Computed values

RbLiCl2 [P3121, trigonal] by r²SCAN, for one domain at 0 K -> absolute c-axis piezoelectric strain coefficient d33 0.0 pC/N
Li2PtZn [F-43m, cubic] by PBEsol -> atomic volume 13 Å³ per atom
SnSiO3 [R3m, rhombohedral] by PBE -> atomic volume 10 Å³ per atom
B20 PdAl by r²SCAN, for the best-conducting or the mean polarisation (remark: above a zero of ε1 at 0.62 eV that is too damped to count) -> first plasmon energy Ep (best-conducting or mean polarisation) 18.89 eV
chalcopyrite CuFeS2 by r²SCAN+rVV10 -> hole effective mass in the heaviest direction 2.46 mₑ, vertical energy spacing from the valence band edge to the next band below 0.07 eV, minimum interband spacing to the next-higher band over near-edge electron states 0.14 eV, smallest separation ΔE_min to the next band for near-edge hole states 0.01 eV
V2OsN [P63/mmc, hexagonal] by r2SCAN -> magnetic moment 0.0 μB per atom
TiMo2NbS8 [P3m1, trigonal], -1% uniaxial strain along [1-100] by PBE+D3(BJ) -> density of states within about 0.4 eV of the Fermi energy 0.296 states/eV per atom, strain energy 1.117 meV atom⁻¹, uniaxial stress (tension positive) -1.807 GPa
ZnO [F-43m, cubic], -2% uniaxial strain along [001] by PBEsol -> theoretical band gap Eg 0.6 eV [measured: unstrained ZnO (zinc blende, F-43m): band gap = 3.27 eV]
CeCoRuAs2 [Cmme, orthorhombic] by r2SCAN -> density 8.57 g/cc, formation energy ΔEcp relative to the most competing phases 74 meV atom⁻¹, energy of cohesion 4.91 eV atom⁻¹, N(EF) 0.53 per eV per atom
MnFe2IrO8 [C2/m] by r2SCAN -> largest atomic magnetic moment 3.58 Bohr magnetons, spontaneous magnetization 0.45 T, magnitude of the spin polarization at the Fermi level 2 %, energy gain of the FM state over the most stable alternative spin configuration -6 meV per magnetic atom
LiLa2Ga [Fm-3m, cubic] by r2SCAN -> formation energy ΔEcp relative to the most competing phases 33 meV atom⁻¹, N(EF) 0.81 per eV per atom
monoclinic CuF2 [P21/c] by r2SCAN -> density 4.90 g/cc, formation energy ΔEcp relative to the most competing phases -210 meV atom⁻¹, energy of cohesion 3.72 eV atom⁻¹ [measured: density = 4.85 g/cm³, cohesive energy = 3.55 eV per atom (heats of formation)]
GeSiCSn [R3m, rhombohedral] by PBEsol -> heat of formation 0.4 eV atom⁻¹
Li3H2 [P-3m1, trigonal] by r2SCAN -> atomic volume 10 Å³ per atom
YScGaN3 [P3m1, trigonal] by PBEsol -> compression modulus 195 GPa
K2Li4Te3 [I4/mmm, tetragonal] by DD-r²SCANH with spin-orbit coupling -> theoretical band gap Eg 4.1 eV